Simulation summary

r2SCAN run on tetragonal YNi6Si6 [P-4b2] finished: unit cell volume = 653.1 Å³, number of atoms in the cell = 52
r2SCAN run on monoclinic Be2Cd2SeTe3 [C2] finished: unit cell volume = 425.6 Å³, number of formula units Z = 2, volume per atom = 26.60 Å³
r2SCAN run on cubic Li2AgSb [F-43m] finished: unit cell volume (Z = 4) = 287.6 Å³, volume per atom = 17.98 Å³
r2SCAN run on monoclinic PbSm2ZrO7 [P2/c] finished: unit cell volume (Z = 4) = 615.6 Å³, volume per atom = 13.99 Å³
r2SCAN+U run on monoclinic CsCeP4O12 [P2_1] finished: unit cell volume (Z = 2) = 586.4 Å³
MACE-MPA-0 (machine-learned potential) run on monoclinic MgSe2 [C2/m] finished: unit cell volume (6 atoms) = 150.9 Å³, volume per atom = 25.15 Å³
PBE run on monoclinic Na3LiH8O4Cl4 [C2/m] finished: unit cell volume = 553.0 Å³, number of formula units Z = 2
r2SCAN run on monoclinic NiSn [C2/m] finished: unit cell volume = 261.9 Å³, number of formula units Z = 8
PET-OMat-S+D3(BJ) (machine-learned potential) run on trigonal Se [P3_121] finished: unit cell volume (3 atoms) = 75.91 Å³
PET-OMAD-S (machine-learned potential) run on rock-salt YSe [Fm-3m] finished: unit cell volume (8 atoms) = 184.2 Å³, volume per atom = 23.02 Å³
r2SCAN+rVV10 run on tetragonal IrO2 [P4_2/mnm] finished: unit cell volume = 63.19 Å³, number of formula units Z = 2
r2SCAN+rVV10 run on monoclinic K3NpTi2Se6 [C2/m] finished: unit cell volume = 626.4 Å³, number of atoms in the cell = 24